With r²SCAN, we obtain for tetragonal ordered LiTa0.5Nb0.5IrAl (space group P-4m2) a number of 3p electrons per aluminum atom in filled states of 2.6 and a centroid of the occupied Al 3p PDOS (E_VBM = 0) of -3.01 eV.

With r²SCAN, we obtain for Ga4AsP3 (space group P-43m) a number of 4s electrons per gallium atom in filled states of 1.0, a centroid of the occupied Ga 4s PDOS (E_VBM = 0) of -7.16 eV, a number of 4p electrons per gallium atom in filled states of 1.9, a number of 4s electrons per arsenic atom in filled states of 1.4, a centroid of the occupied As 4s PDOS (E_VBM = 0) of -10.90 eV and a number of 4p electrons per arsenic atom in filled states of 3.7.